Computed values

When HfMnZn11 (C2/m) is calculated with DFT (r2SCAN), the magnetic moment is 0.0 μ_B/atom.
When LiPdGa (#164) is calculated with DFT (r2SCAN), the magnetic moment is 0.0 μ_B/atom.
We ran PBE0 on Cr23C6 (Fm-3m) and found that its magnetic moment is 0.1 μ_B/atom.
We ran r2SCAN+rVV10 on Cs3La2NpSe6 (#12) and found that its magnetic moment is 0.0 μ_B/atom.
We ran DFT (r2SCAN) on PbMgPuO6 (#163) and found that its magnetic moment is 0.0 μ_B/atom.
We ran DFT (r2SCAN) on VWN2 (#57) (remark: the magnetic order is undecided) and found that its magnetic moment is 0.0 μ_B/atom.
When Na2ZrTe3 (#12) is calculated with DFT (r2SCAN), the magnetic moment is 0.0 μ_B/atom.
We ran r2SCAN+rVV10 on La6SnS4 (#63) and found that its magnetic moment is 0.1 μ_B/atom.